DFT results

| Formula | Symmetry | Method | Result | observed |
|---|---|---|---|---|
| SrAu2(SO4)4 | C2/c | r2SCAN shifted to the HSE06 gap | refractive index n for 589 nm light polarised normal to (001) 1.63; refractive index along the a axis at 589 nm 1.89; n (E ∥ b, λ = 589 nm) 1.95 | - |
| GdIrBr6 | C2 | r2SCAN+rVV10 shifted to the HSE06 gap | refractive index at 589 nm approximately along c* 2.15; n (λ = 589 nm, E at 5° to a) 2.21; n (E ∥ b, λ = 589 nm) 2.21 | - |
| CrV5O12 (chromium vanadium oxide) | C2, No. 5 | r2SCAN+U shifted to the HSE06 gap | refractive index at 589 nm approximately along c* 2.42; n (λ = 589 nm, E at 6° to a) 2.77; n (E ∥ b, λ = 589 nm) 2.91 | - |
| SrMoF6 (strontium molybdenum fluoride) | P312, No. 149 | r2SCAN+U shifted to the HSE06 gap | n_⊥c (λ = 589 nm) 1.52; index of refraction for c-polarized light (589 nm) 1.55 | - |
| Na(H3PO4)(HSO4) | P2_1, No. 4 | r2SCAN+rVV10 shifted to the HSE06 gap | refractive index n for 589 nm light polarised at 34° to the c axis 1.51; n (E ∥ b, λ = 589 nm) 1.54; n (λ = 589 nm, E at 28° to a) 1.56 | - |
| RbIn5S8 (rubidium indium sulfide) | C2/m, No. 12 | r2SCAN shifted to the HSE06 gap | n (λ = 589 nm, E at 47° to a) 2.67; n (E ∥ b, λ = 589 nm) 2.68; refractive index n for 589 nm light polarised at 34° to the c axis 2.73 | - |
| C14H12N4O4 | P-1 | r2SCAN+rVV10 shifted to the HSE06 gap | n (λ = 589 nm, E at 38° to a) 1.52; refractive index for 589 nm light polarised at an angle of 56° to the b-axis 1.97; refractive index n for 589 nm light polarised at 20° to the c axis 2.41 | - |
| FeOF | Pnma, No. 62 | r2SCAN+U shifted to the HSE06 gap | refractive index along the a axis at 589 nm 1.85; n (E ∥ b, λ = 589 nm) 2.04; index of refraction for c-polarized light (589 nm) 2.03 | - |
| HgAs2 (mercury arsenide) | P-3m1, No. 164 | r2SCAN+rVV10 shifted to the HSE06 gap | n_⊥c (λ = 589 nm) 5.57; index of refraction for c-polarized light (589 nm) 4.36 | - |
| Ba(NH3)2Se2 | P-1 | r2SCAN+rVV10 shifted to the HSE06 gap | refractive index along the a axis at 589 nm 1.98; refractive index for 589 nm light polarised at an angle of 8° to the b-axis 1.98; refractive index at 589 nm approximately along c* 2.22 | - |
| Sr3Ga2N4 (strontium gallium nitride) | Pnna, No. 52 | r2SCAN shifted to the HSE06 gap | refractive index along the a axis at 589 nm 2.41; n (E ∥ b, λ = 589 nm) 2.46; index of refraction for c-polarized light (589 nm) 2.38 | - |
| Ba11Ta6S26 | P1 | r2SCAN+rVV10 shifted to the HSE06 gap | refractive index n for 589 nm light polarised at 30° to the c axis 3.09; refractive index for 589 nm light polarised at an angle of 38° to the b-axis 3.13; n (λ = 589 nm, E at 33° to a) 3.15 | - |
| MnRhSnO6 (manganese rhodium tin oxide) | P4_2nm, No. 102 | r2SCAN+U shifted to the HSE06 gap | n_⊥c (λ = 589 nm) 2.60; index of refraction for c-polarized light (589 nm) 1.87 | - |
| AcZnGeI | R-3m, No. 166 | r2SCAN+rVV10 shifted to the HSE06 gap | n_⊥c (λ = 589 nm) 4.30; index of refraction for c-polarized light (589 nm) 4.69 | - |
| Tutton salt Cs2Co(SO4)2·6H2O | - | r2SCAN+U shifted to the HSE06 gap | n (λ = 589 nm, E at 29° to a) 1.53; n (E ∥ b, λ = 589 nm) 1.54; refractive index n for 589 nm light polarised at 12° to the c axis 1.54 | refractive index = 1.5085 (at 589 nm, middle principal value, 298 K) |
| hilgardite (Ca2B5O9Cl·H2O) | Cc, No. 9 | r2SCAN shifted to the HSE06 gap | n (E ∥ b, λ = 589 nm) 1.64; refractive index n for 589 nm light polarised at 8° to the c axis 1.65; refractive index n for 589 nm light polarised nearly normal to the b–c plane 1.67 | refractive index = 1.636 (hilgardite, at 589 nm, single listed value) |